{"formula": "BiSb", "sg": "R3m", "xc": "PBEsol", "volume of the conventional unit cell (hexagonal axes) [Å³]": 192.8, "number of atoms in the cell": 6}
{"formula": "orthorhombic GeSe6Si2", "sg": "Ibam, No. 72", "xc": "r2SCAN+rVV10", "unit-cell volume (Z = 4) [Å³]": 1022}
{"formula": "Sr3CaO12", "sg": "C2", "xc": "SevenNet-l3i5 (machine-learned potential)", "remark": "doubtful: it relaxed to a cell whose proportions differ from the given one's by over 8%", "cell volume (32 atoms) [Å³]": 468.0, "volume per atom [Å³]": 14.62}
{"formula": "monoclinic Ca2O8V3", "sg": "C2/m, No. 12", "xc": "PET-OMat-S (machine-learned potential)", "volume of the conventional unit cell [Å³]": 326.5, "number of atoms in the cell": 26}